Simulation summary

ZrNbO4 [I4_1md], (100) surface, top layer O, then ZrNbO2 / DFT (r2SCAN) / mean in-plane tensile surface stress 1.1 N/m
BaCu2Te2 [Pnma], (001) surface, ending in CuTe over Cu / r2SCAN+rVV10 / mean in-plane tensile surface stress 1.0 N/m
Sr6FeIr2O12 [C2/m], (001) surface, ending in 3 O over 3 Sr / DFT (r2SCAN) / mean in-plane tensile surface stress 1.9 N/m
YPdSi [Pmmn], (001) surface, top layer Pd, then Si and Y / DFT (r2SCAN) / mean in-plane tensile surface stress 1.8 N/m
Ta3B4 [Immm], (001) surface, top layer Ta, then B / DFT (r2SCAN) / mean in-plane tensile surface stress 5.5 N/m
BaBiO3 [Pm-3m], (110) surface, ending in half a plane of O over BaBiO / DFT (r2SCAN) / mean in-plane tensile surface stress 1.4 N/m
β-Zr [Im-3m], (310) surface, ending in Zr over Zr / DFT (r2SCAN) / mean in-plane tensile surface stress 0.7 N/m
La2MoO6 [I41/acd], (112) surface, ending in O over 2 La / DFT (r2SCAN) / mean in-plane tensile surface stress 0.0 N/m